DFT results

When Co4LuSrGe4 (No. 65) is calculated with optB86b-vdW, the mean density of states in a window of roughly ±0.4 eV centred on EF is 0.675 states/eV per atom.

We ran PBEsol on NaLiTiCrSe4 (P2/m) (1 + 1 superlattice) and found that its mean density of states in a window of roughly ±0.4 eV centred on EF is 0.440 states/eV per atom, its spin polarization ratio near the Fermi energy is 61.13 % and its largest single-site spin moment (m_max) is 2.848 Bohr magnetons.